## NiAs-type SnCu
PET-OMAD-S (machine-learned potential) results
energy of formation: -0.06 eV per atom

## ordered Hf<sub>0.5</sub>Zr<sub>0.5</sub>Ta<sub>0.5</sub>Nb<sub>2.5</sub>S<sub>6</sub> in P1, No. 1
PET-MAD-S 1.6 (machine-learned potential) results
energy of formation: -1.32 eV per atom

## Ta<sub>4</sub>AlGe in I422, No. 97
HSE06 results
remark: doubtful: it includes the strain energy of another functional's geometry
energy of formation: -0.37 eV per atom

## LiK<sub>2</sub>BiF<sub>6</sub> in R-3, No. 148
HSE06 results
energy of formation: -2.71 eV per atom

## zinc disulfide in Pa-3, No. 205
OFR2 results
energy of formation: -0.47 eV per atom

## lead hafnate in Pnma, No. 62
r²SCAN results
energy of formation: -2.67 eV per atom

## ilmenite NiTiO3 in R-3
PBEsol results
energy of formation: -2.14 eV per atom
experiment: formation enthalpy -1202.4 kJ/mol (298 K)

## Fe<sub>3</sub>Ir in P4/mmm, No. 123
r²SCAN results
energy of formation: -0.16 eV per atom